Simulation summary

optB88-vdW predicts that Ca3NSb (space group Pm-3m) has a conventional cell volume (5 atoms) of 114.8 Å³. rigid-ion Morse (force field) predicts that orthorhombic magnesium zinc oxide MgZn5O6 (space group #21) has a unit-cell volume of 281.5 Å³, a number of formula units Z of 2 and a volume per atom of 11.73 Å³. GGA-PBEsol gives Rb2Pb2AsP (space group R3m) a cell volume V (hexagonal axes, 18 atoms) of 604.1 Å³ and a volume per atom of 33.56 Å³. GGA-PBEsol gives SrPtGa2Si (space group I4mm) a cell volume of 194.3 Å³ and a number of formula units Z of 2. GGA-PBE gives rhombohedral K3SbS4 (space group #161) a unit cell volume (hexagonal axes) of 1471 Å³, a number of atoms in the cell of 48 and a volume per atom of 30.65 Å³. PBE+U predicts that K3Mn2F9 (space group P1) has a volume of the conventional unit cell of 466.8 Å³ and a number of formula units Z of 2. GFN1-xTB (tight binding) predicts that monoclinic intermetallic TaPd7 (space group #12) has a unit cell volume (Z = 2) of 242.3 Å³. GGA-PBE predicts that hexagonal intermetallic ScTi6Nb (space group #187) has a volume of the conventional unit cell (8 atoms) of 145.6 Å³. r2SCAN+rVV10 predicts that antiperovskite SnBa3O (space group #221) has a conventional cell volume of 160.7 Å³ and a number of atoms in the cell of 5. r²SCAN gives cubic intermetallic VFe2Ru (space group #216) a unit cell volume of 202.4 Å³ and a number of atoms in the cell of 16. rev-vdW-DF2 predicts that hexagonal SbSeCl (space group #186) has a volume of the conventional unit cell of 168.4 Å³, a number of formula units Z of 2 and a volume per atom of 28.07 Å³. r²SCAN predicts that monoclinic YP3O9 (space group #9) has a unit cell volume (Z = 4) of 766.5 Å³ and a volume per atom of 14.74 Å³. r²SCAN gives tetragonal PdBF5 (space group #85) a conventional cell volume of 175.4 Å³, a number of atoms in the cell of 14 and a volume per atom of 12.53 Å³. r2SCAN+rVV10 gives triclinic Hg4As3P5 (space group #1) a unit cell volume of 280.6 Å³ and a number of atoms in the cell of 12. r²SCAN predicts that orthorhombic potassium gold oxide KAuO2 (space group #64) has a volume of the unit cell (32 atoms) of 527.0 Å³. r²SCAN predicts that orthorhombic thallium silver sulfide TlAgS (space group #62) has a unit cell volume (12 atoms) of 291.8 Å³. SevenNet-0 (machine-learned potential) gives Sc6In2ON (space group P4/mmm) a unit cell volume of 177.3 Å³ and a number of formula units Z of 1. r²SCAN predicts that L11 PtPd (space group R-3m) has a unit cell volume (hexagonal axes, 6 atoms) of 90.34 Å³. r²SCAN gives orthorhombic ReBa2O3N (space group #71) a cell volume of 214.3 Å³ and a number of atoms in the cell of 14. HISS predicts that BaGa2Te4 (space group P4/nbm) has a unit cell volume of 494.6 Å³ and a number of atoms in the cell of 14. GGA-PBEsol gives hexagonal intermetallic TaW2 (space group #194) a cell volume of 204.7 Å³, a number of formula units Z of 4 and a volume per atom of 17.06 Å³. GGA-PBEsol predicts that monoclinic Sr2As2O2TeSe2 (space group #12) has a volume of the unit cell (18 atoms) of 416.6 Å³. PET-MAD-S 1.6 (machine-learned potential) gives hexagonal ZrSiC2 (space group #186) a unit cell volume (8 atoms) of 107.6 Å³. GGA-PBEsol gives rhombohedral indium aluminum arsenide In3AlAs4 (space group #160) a volume of the conventional unit cell (hexagonal axes) of 642.7 Å³ and a number of formula units Z of 3. r²SCAN gives monoclinic yttrium scandium aluminum nitride YSc3Al2N6 (space group #5) a unit-cell volume of 264.3 Å³ and a number of atoms in the cell of 24. r²SCAN predicts that monoclinic intermetallic Ca8AuZn2 (space group #8) has a unit-cell volume of 746.5 Å³ and a number of formula units Z of 2. r2SCAN+rVV10 gives tetragonal CdK2SiTe4 (space group #121) a cell volume V (16 atoms) of 519.7 Å³. r²SCAN predicts that Ca2CrO4 (space group I4/mmm) has a unit-cell volume of 163.9 Å³ and a number of formula units Z of 2. WC predicts that orthorhombic Ni2GeSi (space group #26) has a cell volume V of 100.8 Å³ and a number of formula units Z of 2. r²SCAN predicts that Yb2Pd3Ge5 (space group Ibam) has a volume of the unit cell of 740.4 Å³ and a number of formula units Z of 4. r2SCAN+D4+SOC gives triclinic In2CuAgSeSTe2 (space group #1) a volume of the unit cell of 222.1 Å³, a number of atoms in the cell of 8 and a volume per atom of 27.77 Å³. r²SCAN predicts that rhombohedral silver protactinium oxide AgPaO3 (space group #167) has a volume of the unit cell (hexagonal axes) of 444.6 Å³ and a number of formula units Z of 6.